Simulation summary

formula	space group	theory	result
BaTiAs2	Cmce, no. 64	r2SCAN	unit cell volume (Z = 8) 963.2 Å³
In	Immm, no. 71	r2SCAN	unit cell volume (2 atoms) 52.92 Å³
WBO4	I-4, no. 82	OFR2	unit cell volume 185.8 Å³; number of formula units Z 2
BiAlO3	Pcca, no. 54	r2SCAN	unit cell volume 267.0 Å³; number of atoms in the cell 20